Simulation summary

- Mg2Ge3S3Se2 (R-3m): optB88-vdW cell volume (hexagonal axes) 621.4 Å³, number of formula units Z 3
- HgBO2 (P21/c): r2SCAN+rVV10 unit cell volume 216.3 Å³, number of formula units Z 4
- TiS2 (No. 205): r2SCAN+D3(BJ) unit cell volume 212.6 Å³, number of atoms in the cell 12
- PtCo2Ge2 (No. 127): GAM unit-cell volume (10 atoms) 127.3 Å³
- TiV2Rh5 (No. 55): r2SCAN unit-cell volume 222.9 Å³, number of atoms in the cell 16
- LiEu3N2 (No. 164): r2SCAN conventional cell volume (6 atoms) 135.1 Å³
- Nb2TaRh (No. 123): HSE06 unit-cell volume (Z = 1) 67.11 Å³, volume per atom 16.78 Å³
- CuMg2AlSe4 (No. 31): r2SCAN+rVV10 volume of the conventional unit cell 378.9 Å³, number of formula units Z 2
- Li4TiO4 (No. 63): MACE-MPA-0 (machine-learned potential) volume of the unit cell (Z = 4) 373.7 Å³, volume per atom 10.38 Å³
- AlAg (No. 166): LDA unit cell volume (hexagonal axes, Z = 3) 94.27 Å³
- ScZrRuRh (No. 216): LDA conventional cell volume 257.7 Å³, number of formula units Z 4
- AlInN2 (No. 115): PET-OMat-S (machine-learned potential) volume of the unit cell 52.48 Å³, number of formula units Z 1
- Tl2HfCl6 (Fm-3m): r2SCAN conventional cell volume 1013 Å³, number of atoms in the cell 36
- NaAg2HS2 (P3m1): r2SCAN volume of the unit cell 110.2 Å³, number of atoms in the cell 6, volume per atom 18.37 Å³
- ZnInGaSe2Te2 (No. 5): PET-OMat-S (machine-learned potential) unit cell volume 425.1 Å³, number of atoms in the cell 14
- cotunnite (PbCl2) (No. 62): r2SCAN cell volume V (Z = 4) 320.6 Å³